Calculated properties

Compound  Space group  Case  Theory  Remark  Result  experimental value
CaB2C6  Fmm2  -  LDA  -  volume 11 Å³ per atom  -
ThGa2  P6/mmm  -  r2SCAN  -  phonon-limited resistivity at 300 K along the best direction in r2SCAN 18.83 μΩ cm; ratio of the highest to the lowest resistivity by direction in r2SCAN 1.6; phonon-limited resistivity at 77 K by Ziman's formula in r2SCAN 4.21 μΩ cm; rise of the phonon-limited resistivity with temperature at 300 K in r2SCAN 0.349 % per K; Drude lifetime of the electrons at 300 K in r2SCAN 27.6 fs; plasma energy in r2SCAN 2.87 eV  -
cobalt distannide  I4/mcm, tetragonal  -  r2SCAN  -  formation energy 0.1 eV per atom  -
PbBa₂SbO₆  Fm3̄m, cubic  -  r²SCAN, from the optical spectrum  -  plasma energy of the free electrons 2.98 eV  -
ZnLi₂Si₃  Cm, monoclinic  aluminum substitutional on silicon (Al_Si) (next to 3 Li and 4 Si), 1/12 substitution  PBE  -  substitution energy -0.4 eV  -
molybdenum ditelluride  -  free-standing 2D crystal, parallel-stacked bilayer with Te in the hollow position  LDA  -  binding energy of the two layers 0.218 J/m²  -
In₂PtSr  Cmcm, orthorhombic  -  r2SCAN  -  formation energy -0.8 eV per atom  -
NaBrO2  C2/c  -  r2SCAN  -  net magnetic moment 0.0 μB per atom  -
δ-SnAu  -  -  PBEsol  doubtful: it includes the strain energy of another functional's geometry  formation energy -0.2 eV per atom  formation enthalpy -30.5 kJ/mol, or -0.158 eV/atom (hexagonal, 298 K)
Be₂Ni₄H  P4/mmm, tetragonal  -  r2SCAN  -  resistivity at 300 K of a square wire 8 nm wide in r2SCAN 18.1 μΩ cm  -
α-Ta2C  P-3m1  -3.6% biaxial strain in the (0001) plane, other dimensions held  PBEsol  -  mean distance to the nearest neighbour 2.135 Å; shortest distance from C to its first shell of neighbours 2.135 Å; longest distance from C to its first shell of neighbours 2.135 Å  -
ZnPb₂Se₂Te  I4/mmm, tetragonal  -  PBEsol  without LO-TO splitting  highest zone-center phonon frequency 156 cm⁻¹  -